Computed values

crystal; symmetry; functional; result
Ba₄SnBr₁₀; I4/m; hybrid DFT (HSE06); "unit cell volume 1111 Å³; number of formula units Z 2; volume per atom 37.05 Å³"
ZnCdTeSe; P4/mmm; PET-OMat-S (machine-learned potential); "unit cell volume 96.71 Å³; number of formula units Z 1"
Li₃FeMoO₅; P1̄; r²SCAN+U; "unit cell volume 185.2 Å³; number of formula units Z 2"
Sc₂Co; I4/mcm; DFT-PBEsol; unit cell volume (12 atoms) 214.2 Å³